Computed values

* CoFe3Rh8O16 (space group P-4m2): r2SCAN+U net magnetic moment 1.00 μB/formula unit
* TaCuCo<sub>4</sub> (space group F-43m): DFT (r2SCAN) magnetic moment 5.59 μB/formula unit
* La<sub>7</sub>InAl<sub>7</sub>SbO<sub>24</sub> (space group P1): r2SCANh total magnetic moment 0.00 μB/formula unit
* SrCa<sub>3</sub>Fe<sub>4</sub>Sn<sub>12</sub> (space group Pm-3n): DFT (r2SCAN) total spin moment per formula unit 0.00 μB
* TiCrCo<sub>4</sub> (space group F-43m): PW91 (remark: another spin order may be lower) total magnetic moment per formula unit 8.06 μB
* RuGe<sub>3</sub>O<sub>8</sub> (space group Immm): DFT-PBEsol (remark: another spin order may be lower) total spin moment 1.97 μB per formula unit
* GdCd<sub>5</sub> (space group Cmmm): DFT (r2SCAN) net moment per formula unit 0.00 μB
* Zr2Ir6B (space group Fm-3m): DFT-PBE magnetic moment 0.00 μB per formula unit
* YbNiGe (space group Pnma): DFT (r2SCAN) magnetic moment 0.00 μB/formula unit
* Ti7NbV16O32 (space group I-42m): r2SCAN+U total magnetic moment per formula unit 1.00 μB
* YIr<sub>2</sub>Ga<sub>2</sub> (space group P4/nmm): DFT (r2SCAN) magnetic moment 0.00 μB per formula unit
* YFe2Co9 (space group P4/mbm): DFT (r2SCAN) total spin moment per formula unit 21.01 μB
* FeSiO<sub>3</sub> (iron(II) metasilicate) (space group Pbca): r2SCAN+D4 (remark: in its own antiferromagnetic order) net magnetic moment 0.00 μB per formula unit
* RbBaFe<sub>4</sub>P<sub>4</sub> (space group Cmmm): DFT (r2SCAN) total magnetic moment per formula unit 0.00 μB
* rocksalt calcium monoselenide (space group Fm-3m): r2SCAN+rVV10 total spin moment 0.00 μB per formula unit
* V<sub>3</sub>Ag<sub>2</sub>GaO<sub>8</sub> (space group C2/m): DFT (r2SCAN) (remark: another spin order may be lower) total magnetic moment per formula unit 4.00 μB